r²SCAN gives cubic Mg$_8$Si$_3$Ge (Pm$\bar{3}$m, #221) a conventional cell volume of 254.1 Å³ and a number of formula units Z of 1.
GGA-PBEsol gives tetragonal BeCu$_2$SiTe$_4$ (I$\bar{4}$2m, #121) a unit cell volume (16 atoms) of 392.1 Å³.
PET-OMat-S (machine-learned potential) predicts that orthorhombic VZnHgGa (Pmma, #51) has a unit cell volume of 131.0 Å³, a number of atoms in the cell of 8 and a volume per atom of 16.37 Å³.
r2SCAN+SOC gives hexagonal LaAg$_3$Al$_2$ (P6/mmm, #191) a volume of the unit cell of 121.3 Å³, a number of formula units Z of 1 and a volume per atom of 20.21 Å³.